Calculated properties

Q: What does AMSET without the carriers' screening of phonons (r2SCAN's bands fitted to HSE06's, with spin-orbit coupling) give for monoclinic Ga2InAsTe3 (Cm) (temperature: 300, bands: hse06, carriers: holes, doping: 19)?
A: The mobility of holes at 300 K by AMSET is 151 cm²/(V s), the mobility of holes at 300 K by AMSET along the second-best axis is 119 cm²/(V s), the share of polar phonons in the pure crystal's scattering of holes at 300 K is 92 %, the rate at which polar phonons scatter holes in the pure crystal at 300 K is 28.2 per ps, the mobility with 10¹⁹ holes per cm³ at 300 K by AMSET is 78 cm²/(V s) and the conductivity with 10¹⁹ holes per cm³ at 300 K by AMSET is 125 S/cm.

Q: What does AMSET in r2SCAN give for trigonal ThLi2N2 (P-3m1) (temperature: 300, carriers: holes, doping: 19)?
A: The mobility of holes at 300 K by AMSET is 63 cm²/(V s), the Seebeck coefficient with 10¹⁹ holes per cm³ at 300 K by AMSET is 286 μV/K and the peak power factor with holes at 300 K by AMSET is 13.1 μW/(cm K²).

Task: estimate the AMSET (r2SCAN's bands fitted to HSE06's, with spin-orbit coupling) result for NaCuO2 (C2/m).
Answer: mobility of holes at 300 K by AMSET 5 cm²/(V s), peak power factor with holes at 300 K by AMSET 12.1 μW/(cm K²), Seebeck coefficient with 10¹⁹ holes per cm³ at 300 K by AMSET 471 μV/K, conductivity with 10¹⁹ holes per cm³ at 300 K by AMSET 5 S/cm, peak figure of merit with holes at 300 K for an assumed lattice 0.24 and mobility of holes at 300 K by AMSET along the second-best axis 4 cm²/(V s)

Task: estimate the AMSET (r2SCAN's bands fitted to HSE06's, with spin-orbit coupling) result for K2In2SnO6 (C2/m).
Answer: mobility of holes at 300 K by AMSET 3 cm²/(V s), Seebeck coefficient with 10¹⁹ holes per cm³ at 300 K by AMSET 496 μV/K, conductivity with 10¹⁹ holes per cm³ at 300 K by AMSET 3 S/cm, mobility of holes at 300 K by AMSET along the second-best axis 2 cm²/(V s), mobility with 10¹⁹ holes per cm³ at 300 K by AMSET 2 cm²/(V s) and rate at which polar phonons scatter holes in the pure crystal at 300 K 176.6 per ps